Calculated properties

Ir5RhSi4 (C2/m) by PET-OMat-S (machine-learned potential) → unit cell volume 287.8 Å³, number of atoms in the cell 20
Y6CTe2 (P21/c, No. 14) by r2SCAN+rVV10 → unit cell volume (Z = 2) 477.4 Å³
Hf3N2S3 (P-62m) by DFT (PBEsol) → unit cell volume 123.3 Å³, number of formula units Z 1
TiSn2S3Se3 (P3m1, No. 156) by PBE+D3(BJ) → unit cell volume (Z = 1) 203.7 Å³
RbAuS2 (Pmmm, No. 47) by DFT-LDA → unit cell volume (Z = 1) 103.4 Å³
In2Ga3PSb4 (R3m) by rSCAN → unit cell volume (hexagonal axes) 888.9 Å³, number of formula units Z 3
MnCuO2 (I4122, No. 98) by SevenNet-l3i5 (machine-learned potential) → unit cell volume 195.0 Å³, number of formula units Z 4
InGa3N3Sb (Pmm2, No. 25) by GFN1-xTB (tight binding) → unit cell volume (8 atoms) 127.4 Å³
TiW2Os (F-43m, No. 216) by DFT (PBE) → unit cell volume (Z = 4) 247.7 Å³, volume per atom 15.48 Å³
LuTiB4 (P6/mmm, No. 191) by r2SCAN meta-GGA → unit cell volume 58.32 Å³, number of formula units Z 1
Pt8Ni (I4/mmm, No. 139) by r2SCAN+rVV10 → unit cell volume 264.6 Å³, number of atoms in the cell 18, volume per atom 14.70 Å³
GeS2 (I-42d, No. 122) by DFT (PBEsol) → unit cell volume 281.7 Å³, number of formula units Z 4
TaCo5 (Cmmm, No. 65) by r2SCAN+rVV10 → unit cell volume (12 atoms) 138.5 Å³
K2NiGe2O6 (C2221) by PBE+U → unit cell volume (Z = 4) 713.7 Å³
chalcopyrite MgGeAs2 by HSE06 hybrid DFT → unit cell volume 395.2 Å³, number of atoms in the cell 16, volume per atom 24.70 Å³
wurtzite InP (P63mc) by DFT-LDA → unit cell volume 98.28 Å³, number of formula units Z 2, volume per atom 24.57 Å³
MgCdZn2Se4 (Amm2, No. 38) by DFT-LDA → unit cell volume 390.1 Å³, number of formula units Z 2
RuCo3Ni3 (R3m, No. 160) by DFT (PBEsol) → unit cell volume (hexagonal axes) 229.6 Å³, number of formula units Z 3
CuHgTlTe3 (Cm, No. 8) by DFT-LDA → unit cell volume (12 atoms) 376.8 Å³
Nb5Fe (P4/mmm, No. 123) by HSEsol → unit cell volume (Z = 1) 99.72 Å³, volume per atom 16.62 Å³
CoCuP (F-43m, No. 216) by PET-OMat-S (machine-learned potential) → unit cell volume (12 atoms) 149.0 Å³
Ir2CuAl (Fm-3m) by r2SCAN meta-GGA → unit cell volume 210.6 Å³, number of atoms in the cell 16, volume per atom 13.16 Å³
HfAu2Sn (Fm-3m, No. 225) by r2SCAN meta-GGA → unit cell volume (Z = 4) 314.6 Å³, volume per atom 19.66 Å³
zinc-blende GaAs by DFT (PBEsol) → unit cell volume 185.6 Å³, number of formula units Z 4
LiCuF4 (I4/mcm, No. 140) by r2SCAN+U → unit cell volume 250.1 Å³, number of formula units Z 4, volume per atom 10.42 Å³
Ga4TeSe2S (P3m1, No. 156) by PBE+D3(BJ) → unit cell volume 199.4 Å³, number of formula units Z 1
In2ScB2N5 (Cm, No. 8) by PET-MAD-S 1.6 (machine-learned potential) → unit cell volume 212.7 Å³, number of atoms in the cell 20
Nb2RuCo3 (R-3m, No. 166) by MACE-MPA-0 (machine-learned potential) → unit cell volume (hexagonal axes, Z = 3) 241.7 Å³
Sr2CuInO4 (P21/c, No. 14) by r2SCAN meta-GGA → unit cell volume 262.9 Å³, number of formula units Z 2
NbMoSn2 (C2/m, No. 12) by r2SCAN meta-GGA → unit cell volume (32 atoms) 663.4 Å³
TiNb3Cu2 (P4mm) by r2SCAN meta-GGA → unit cell volume (6 atoms) 94.74 Å³, volume per atom 15.79 Å³
CrRh2Pt3 (Cm, No. 8) by DFT (PBEsol) → unit cell volume (12 atoms) 167.3 Å³